First-principles data

Au8Sn (I4/mmm) was studied in PET-OMAD-S (machine-learned potential), where its cell volume equals 316.0 Å³ and its number of formula units Z equals 2.

Al₂O₃ (R3̄) was studied in PET-OMat-S+D3(BJ) (machine-learned potential), where its cell volume (hexagonal axes) equals 270.8 Å³, its number of atoms in the cell equals 30 and its volume per atom equals 9.025 Å³.

Within GGA-PBE, NaClO₄ (I4̄) is found to have a cell volume of 232.6 Å³ and a number of atoms in the cell of 12.

Within GGA-PBEsol, GaAlP2 (P3m1) is found to have a cell volume of 81.19 Å³, a number of formula units Z of 1 and a volume per atom of 20.30 Å³.

Within r²SCAN, KY(CO₃)₂ (C2/c) is found to have a cell volume (Z = 4) of 520.0 Å³.

CaMnP2O7 (P-1) was studied in r2SCAN+U, where its cell volume (Z = 2) equals 260.3 Å³.

Within r²SCAN, RbSrCO3F (P-6m2) is found to have a cell volume (Z = 1) of 116.6 Å³.

Ba₄Be₃SiO₆N₂ (C2) was studied in r2SCAN+rVV10, where its cell volume equals 862.7 Å³ and its number of formula units Z equals 4.